* orthorhombic cesium lead tribromide (Pnma): r²SCAN+rVV10 formation energy -1.48 eV per atom
* Hf3TiCN3 (P3m1): DFT (PBEsol) formation energy -1.54 eV per atom
* CsCuSc<sub>2</sub>Se<sub>4</sub> (Cmcm): r²SCAN+rVV10 formation energy -1.55 eV per atom
* In<sub>2</sub>SnB<sub>6</sub>O<sub>12</sub> (R-3): r2SCAN meta-GGA formation energy -2.21 eV per atom
* Ni<sub>4</sub>CdGa<sub>3</sub>Pb (P4/nmm): DFT (PBEsol) formation energy -0.26 eV per atom
* Ta<sub>4</sub>NbBi (Amm2): SevenNet-l3i5 (machine-learned potential) (remark: doubtful: it relaxed to a cell whose proportions differ from the given one's by over 8%) formation energy 0.22 eV per atom
* HfV3C4 (Pm-3m): DFT-LDA formation energy -0.50 eV per atom
* LiTaOsSi (F-43m): r2SCAN meta-GGA formation energy -0.54 eV per atom